Calculated properties

Crystal	Symmetry	Functional	Result
half-Heusler HfIrBi	-	MACE-MPA-0 (machine-learned potential)	unit-cell volume (12 atoms) 270.8 Å³
Nb₆TeSe	Pm3̄	hybrid DFT (HSE06)	unit-cell volume 138.7 Å³; number of formula units Z 1
Ca₂MgC₃P₂	P3̄m1	DFT (r2SCAN)	unit-cell volume (Z = 2) 287.0 Å³; volume per atom 17.94 Å³
intermetallic Nb₃Cu	Cmmm	AM05	unit-cell volume (Z = 2) 129.8 Å³
yttrium rhodium silicide (YRh₂Si)	P6₃/mmc	r2SCAN+rVV10	unit-cell volume (24 atoms) 392.9 Å³
SnPb5Ge6	P-4m2	DFT (r2SCAN)	unit-cell volume (12 atoms) 379.0 Å³; volume per atom 31.59 Å³
cobalt metal	P6₃/mmc	DFT-PBE	unit-cell volume 108.9 Å³; number of atoms in the cell 10
Ca2AlTaO6	Fm-3m	DFT-PBEsol	unit-cell volume 449.6 Å³; number of atoms in the cell 40